Computed values

Calculations on TaNbC2 (P4/mmm, tetragonal) with DFT (LDA) (remark: without LO-TO splitting) yield a highest zone-center phonon of 619 cm-1.

Calculations on the (0001) Al2O3 surface (P3121, trigonal) (5.5 Å thick film) with DFT (LDA) yield a surface ionization energy of 7.16 eV.

With r2SCAN+rVV10, we obtain for TbScCl6 (R-3, rhombohedral) (remark: 4f moments left out) a magnetic moment of 0.00 μB/atom.

With hybrid DFT (HSE06), we obtain for NaRh2ZnSb (I4/mmm, tetragonal) a computed band gap of 0.00 eV.

Calculations on rhombohedral Al4C3 (R-3m, rhombohedral) (+1.5% axial strain in the [0001] direction) with DFT-PBEsol yield a lowest optical phonon at the zone centre (negative if imaginary) of 166.4 cm⁻¹, a mean lattice thermal conductivity at 300 K of 24.73 W/(m K), a lattice thermal conductivity across the c axis at 300 K of 25.80 W/(m K), a lattice thermal conductivity along the c axis at 300 K of 22.60 W/(m K) and a mean lattice thermal conductivity at 300 K with a single isotope of each element of 24.79 W/(m K).

With DFT-PBEsol, we obtain for In2GaAsSb2 (P3m1, trigonal) (remark: doubtful) a shear modulus (Hill average) of 20.56 GPa, a Young's modulus (Hill average) of 54.10 GPa, an elastic constant C11 of 75.53 GPa, an elastic constant C12 of 40.21 GPa, an elastic constant C13 of 28.77 GPa and an elastic constant C33 of 93.43 GPa.

With DFT (r2SCAN), we obtain for PrRu2B2 (Fddd, orthorhombic) a volume of 14.9 Å³/atom.

Calculations on KYSiS4 (P21, monoclinic) with hybrid DFT (HSE06) yield a computed band gap of 3.87 eV.

Calculations on cubic BAs (F-43m) with DFT-PBEsol yield a mean lattice thermal conductivity at 300 K of 1202 W/(m K) and a mean lattice thermal conductivity at 300 K with a single isotope of each element of 1379 W/(m K). Experiment gives it a thermal conductivity of 1300 W/(m K) (zincblende, single crystal, 298 K).

Calculations on α-GeTe (-1% biaxial strain parallel to (0001)) with PW91 yield a hole mass (harmonic mean over directions) of 0.206 m_e, an energy relative to the unstrained cell of 1.611 meV/atom and a mean in-plane stress, positive in tension of -0.905 GPa. Measurements on GeTe (R3m) find a hole mass of 0.3 m_e (2e+20 carriers per cm³, density-of-states).

Calculations on BiInGa2O6 (P-3m1) with SevenNet-l3i5 (machine-learned potential) yield an elastic constant C44 of 83.15 GPa, a Poisson's ratio (Hill average) of 0.340, a longitudinal speed of sound in a polycrystal of 5.657 km/s, a transverse speed of sound in a polycrystal of 2.789 km/s and an elastic Debye temperature of 397.5 K.

With vdW-DF-C09, we obtain for Pt2Al3 (P-3m1, trigonal) (-3% biaxial strain parallel to (0001)) a density of states within about 0.2 eV of the Fermi level of 0.170 states/eV per atom, an energy relative to the unstrained cell of 26.49 meV/atom and a mean in-plane stress, positive in tension of -9.175 GPa.

With PBE+D3(BJ), we obtain for a two-dimensional crystal of PtS2 (P-3m1, trigonal) (thickness 1 layer) a cleavage energy of 0.58 J/m2.

Calculations on IrPSe (P213) with r2SCAN+rVV10 yield a formation energy of -0.75 eV/atom.

With DFT-PBE, we obtain for WC-type CrC (spin-paired calculation) a density of 6.42 g/cm³, a cohesive energy of 6.02 eV/atom and a states at Fermi level of 0.33 per eV per atom.

With VASP (PBEsol), we obtain for a 4H-SiC crystal grown in hydrogen (10^−1 bar, 2200 °C, anion share 0.9) with Al incorporated at 10^20.4 cm⁻³ (remark: hydrogen from H2 or its compound with the anion, whichever gives it the lower chemical potential) a log10 of the holes per cm³ of 20.40, an acceptor level of 0.160 eV and a supersaturation of -0.285 eV.

Calculations on NaLi5Sb2 (P3m1) with HSEsol yield a computed band gap of 1.14 eV.

With DFT (r2SCAN), we obtain for CmF4 (Imma) a density of 7.15 g/cm³ and a cohesive energy of 4.88 eV/atom.

Calculations on cubic perovskite AgTaO3 (same cell size and shape as KTaO3) with GW (G0W0 from PBE) yield a computed smallest direct gap of 3.506 eV.

With r2SCAN+rVV10, we obtain for KHgAs (Cmcm) a density of 5.58 g/cm³, an energy above competing phases of 62 meV/atom and a cohesive energy of 1.96 eV/atom.

With DFT (r2SCAN), we obtain for Sr5Hg7Ti12O36 (Immm, orthorhombic) a volume of 11.6 Å³/atom.

With DFT (r2SCAN), we obtain for Ag3NbSbO2(PO4)3 (Cc, monoclinic) a volume of 13.1 Å³/atom.

With DFT (LDA), we obtain for TiHfCO (P4/mmm, tetragonal) a density of states within about 0.2 eV of the Fermi level of 0.377 states/eV per atom and a mean Fermi velocity of 6.403 10⁵ m/s.

Calculations on GaSbO4 (Cmmm, orthorhombic) with r2SCAN+rVV10 with independent particles and HSE06's gap, at 589 nm yield a birefringence at 589 nm, if that lies below the direct gap of 0.088 and a refractive index at 589 nm, if that lies below the direct gap of 1.97.